{"formula": "SnNb3S6", "sg": "P6322", "xc": "HSE06+SOC", "undoped Seebeck coefficient with scattering by density of states (600 K) [μV/K]": 4, "undoped Seebeck coefficient with scattering by density of states (900 K) [μV/K]": 1}
{"formula": "B1 TmSb", "xc": "r2SCAN+SOC", "remark": "The undoped crystal's own electrons and holes change the coefficient by 10 μV/K or more up to 10²¹ per cm³ at 300 K, up to 10²¹ at 600 K and up to 10²¹ at 900 K, and the second set's often at heavier doping and lower temperature too. Those values, of which some even have their sign reversed, hang on the overlap, and on giving electrons and holes the same relaxation time. r2SCAN can close a real gap. In the DFT code and without spin-orbit coupling, HSE06 gives these bands no gap", "undoped Seebeck coefficient with scattering by density of states (300 K) [μV/K]": -4, "undoped Seebeck coefficient with scattering by density of states (600 K) [μV/K]": -6, "undoped Seebeck coefficient with scattering by density of states (900 K) [μV/K]": -8}
{"formula": "Hg2Ge2As3P", "sg": "C2", "xc": "r2SCAN+SOC", "remark": "The undoped crystal's own electrons and holes change the coefficient by 10 μV/K or more up to 10¹⁹ per cm³ at 300 K, up to 10¹⁹ at 600 K and up to 10²⁰ at 900 K, and the second set's often at heavier doping and lower temperature too. Those values, of which some even have their sign reversed, hang on the gap, and on giving electrons and holes the same relaxation time. r2SCAN usually makes a gap too narrow. HSE06 gives these bands a gap of 0.04 eV", "undoped Seebeck coefficient with scattering by density of states (300 K) [μV/K]": -143, "undoped Seebeck coefficient with scattering by density of states (600 K) [μV/K]": -99, "undoped Seebeck coefficient with scattering by density of states (900 K) [μV/K]": -72}